[r2SCAN] GaCoNiRu (F-43m) (remark: another spin order may be lower): total spin moment per formula unit = 2.80 μB
[PBE] scheelite-type ZnSrF4: total spin moment per formula unit = 0.00 μB
[r²SCAN+rVV10] Y2Rb3Cl9 (P321): total spin moment per formula unit = 0.00 μB
[HSE06] VNbO4 (Cmm2) (remark: other calculations of this phase find no net moment): total spin moment per formula unit = 2.00 μB
[r²SCAN+rVV10] NiPt2Mg (C2/m) (remark: another spin order may be lower): total spin moment per formula unit = 1.06 μB
[r²SCANh] TiHf3O8 (P-43m): total spin moment per formula unit = 0.00 μB
[r2SCAN] ReZr6Te2 (P-62m): total spin moment per formula unit = 0.00 μB
[r2SCAN] BaLiF3 (Pm-3m): total spin moment per formula unit = 0.00 μB
[LDA] AlPtCo5Nb (Amm2) (remark: another spin order may be lower): total spin moment per formula unit = 4.17 μB
[PBE] Al3W2Ta3B (P63/mcm): total spin moment per formula unit = 0.00 μB
[r²SCAN+rVV10] K3Nb3O12B2 (P31m): total spin moment per formula unit = 0.00 μB
[r²SCAN+rVV10] SnNaP (Pnma): total spin moment per formula unit = 0.00 μB
[HSE06+D3] CsNaO (P4/nmm): total spin moment per formula unit = 0.00 μB
[r²SCAN+rVV10] Tl3LaTe3 (R3c): total spin moment per formula unit = 0.00 μB
[r2SCAN] Ir2LiSi (Fm-3m): total spin moment per formula unit = 0.00 μB
[r2SCAN] β-WSi2: total spin moment per formula unit = 0.00 μB
[r²SCAN+rVV10] BiAgCa (P63mc): total spin moment per formula unit = 0.00 μB
[r2SCAN] Ga2MnCr3 (P4/mmm): total spin moment per formula unit = 7.01 μB
[r²SCAN+rVV10] Ti6N5 (C2/m): total spin moment per formula unit = 0.00 μB
[BEEF-vdW] FeSb2F8 (C2/m) (remark: another spin order may be lower): total spin moment per formula unit = 4.00 μB
[r2SCAN] Y3C4S (P4/mmm): total spin moment per formula unit = 0.00 μB
[HSE06+D3] SnHgAg2Se3S (Cm): total spin moment per formula unit = 0.00 μB
[WC] NiPdFe (C2/m): total spin moment per formula unit = 3.76 μB
[r2SCAN] GaLaTeO6 (P312): total spin moment per formula unit = 0.00 μB